Computed values

formula & symmetry & case & method & remark & surface energy [J/m2] & observed \\
\hline
Al & Im-3m & (111) surface, ending in Al over Al & r²SCAN & - & 1.0 & Al (Fm-3m): mean surface energy 1.1 J/m² (300 K, approximate) \\
B2 RhGa & - & (110) surface plane, d$_{slab}$ = 4.2 Å & WC & doubtful: it includes the strain energy of another functional's geometry & 1.8 & - \\
Sr$_3$Ga$_2$As$_4$ & No. 15 & (100) surface plane & r2SCAN+rVV10 & - & 0.7 & - \\
Ba3P6O6N8 & P-3 & (11-21) surface, ending in N over P & r²SCAN & - & 0.9 & - \\
SrAu$_3$Ge & No. 129 & (100) surface plane, terminated by a half layer of SrAuGe, with 2 Au beneath & r²SCAN & - & 0.7 & - \\
YSc$_2$Cu & No. 63 & (110) surface plane, d$_{slab}$ = 4.2 Å & GGA-PBEsol & - & 1.4 & - \\
MgCd$_4$Se$_5$ & No. 8 & (010) surface plane, d$_{slab}$ = 4.3 Å & GGA-PBEsol & - & 0.3 & - \\
Mg$_3$NiO$_4$ & No. 123 & (001) surface plane & r2SCAN+U & - & 1.1 & - \\
NdMg$_5$Ni & No. 63 & (010) surface plane, treated as non-magnetic & r²SCAN & - & 1.0 & - \\
Ba$_3$Ca$_4$H$_{12}$BrCl & No. 174 & (10$\bar{1}$1) surface plane & r²SCAN & - & 0.5 & - \\
CsSb2F7 & C2/c & (111) surface & r2SCAN+rVV10 & - & 0.3 & - \\
CaAgF3 & Pnma & (100) surface, ending in 2 F over AgF & r²SCAN & - & 0.6 & - \\
tolovkite (IrSbS) & - & (001) surface plane, d$_{slab}$ = 12.1 Å & r2SCAN+rVV10 & - & 1.5 & - \\
MgFe2PdO6 & R3 & (10-17) surface & r2SCAN+U & may be polar & 1.4 & - \\
ZnGa6PbAs8 & F-43m & (211) surface & r²SCAN & - & 0.8 & - \\
Pt$_2$CuZn & No. 139 & (100) surface plane, d$_{slab}$ = 7.9 Å & r²SCAN & - & 1.9 & - \\
hexagonal La(OH)3 & P63/m & (10-11) surface, ending in half a plane of H over O, half a plane of H and O & r²SCAN & - & 0.5 & - \\
Mg$_9$Zn$_2$GaSe$_{12}$ & No. 8 & (010) surface plane & r²SCAN & - & 0.5 & - \\
CsRbMgCd$_2$Te$_4$ & No. 55 & (123) surface plane & r2SCAN+rVV10 & - & 0.3 & - \\
Y$_3$Pt$_5$Cu$_2$ & No. 127 & (110) surface plane & r²SCAN & - & 1.6 & - \\
Pt$_2$Ni & No. 139 & (001) surface plane, d$_{slab}$ = 16.5 Å & rVV10 & - & 1.9 & - \\
Sr$_2$Ru$_2$Ge$_2$N & No. 12 & (001) surface plane, Sr-terminated, with Ge beneath & r²SCAN & - & 0.6 & - \\
B1 yttrium monosulfide & - & (001) surface plane, d$_{slab}$ = 10.9 Å & mBEEF & doubtful: it includes the strain energy of another functional's geometry & 0.5 & - \\
Hf$_6$N & No. 51 & (611) surface plane & r²SCAN & - & 2.2 & - \\